DFT results

crystal	space group	case	functional	remark	result
ceria (CeO2)	Fm-3m, no. 225	vacancy–Sc defect pair (V_O–Sc_Ce)	hybrid DFT (HSE06)	a lower state of Sc_Ce–v_O(0) may be missing; shallow levels aren't counted	most negative stable charge state 0 e
GeAs4Se8	F-43m	-	r2SCAN and r2SCAN+rVV10	signs depend on the cell's orientation	electronic contribution to the Pockels coefficient r41 1.09 pm/V
RbCrO3Cl	P21/c	-	DFT (r2SCAN)	-	nearest-neighbour bond length d(Cr–O) 1.60 angstrom; nearest-neighbour bond length d(Cr–Cl) 2.17 angstrom; nearest-neighbour bond length d(Rb–O) 2.92 angstrom
ordered Ba0.75Sr0.25S	Cmmm, no. 65	free carriers (electrons)	HSE06+SOC	-	Seebeck coefficient at 900 K and a carrier concentration of 1e+18 cm⁻³ -643 μV K⁻¹; Seebeck coefficient at 900 K and a carrier concentration of 1e+19 cm⁻³ -446 μV K⁻¹; Seebeck coefficient at 900 K and a carrier concentration of 1e+20 cm⁻³ -252 μV K⁻¹; Seebeck coefficient at 900 K and a carrier concentration of 1e+21 cm⁻³ -93 μV K⁻¹
Na2TlCeI6	R3, no. 146	-	r2SCAN+U	-	electric field gradient Vzz at Tl 2.54 ×10²¹ V/m²; EFG asymmetry parameter η at the Tl site 0.00
HgCd2F6	P4_2/mnm, no. 136	-	r2SCAN shifted to the HSE06 gap	-	refractive index at 589 nm (E ⊥ c) 1.59; c-axis refractive index at 589 nm 1.62
Cs2BiWO4(PO4)	Ibca	-	r2SCAN shifted to the HSE06 gap	-	refractive index extrapolated to infinite wavelength 1.80; ε∞ 3.26; refractive index at 589 nm 1.83; double refraction at long wavelengths 0.036; birefringence at a wavelength of 589 nm 0.038; νd 38
NiTe2	Pa-3	on the lattice of PdTe2	DFT (PBEsol)	-	longitudinal sound velocity vl (polycrystalline) 3.268 km s⁻¹; transverse wave speed cT in a polycrystalline solid 1.812 km s⁻¹; Debye temperature from elastic constants 209.2 K
Mo3VS8	P6_3/mmc, no. 194	-	MS-PBEl	doubtful: it includes the strain energy of another functional's geometry	energy relative to the Pmm2 ordering 5.040 meV atom⁻¹
(001) CeSb surface	Fm-3m, no. 225	9.4-Å-thick slab	hybrid DFT (HSE06)	-	average DOS within approximately ±0.2 eV of the Fermi level 0.061 states/eV per atom; spin polarisation of the electronic states near the Fermi level 27.65 %; largest atomic spin magnetic moment 0.994 μB
Ca2LaZn6	P6/mmm, no. 191	-	DFT (r2SCAN)	-	size of the La NMR quadrupolar coupling CQ 36.2 MHz; La NQR frequency ν_NQR (highest line) 7.76 MHz; electric field gradient Vzz at Zn 7.40 ×10²¹ V/m²; EFG asymmetry parameter η at the Zn site 0.21; size of the Zn NMR quadrupolar coupling CQ 21.8 MHz; Zn NQR frequency ν_NQR (highest line) 6.49 MHz
ScMoO4	Pbcn, no. 60	-	r2SCAN+U	-	hole mass along the a-axis 1.8 m₀; mh* along b 2.5 m₀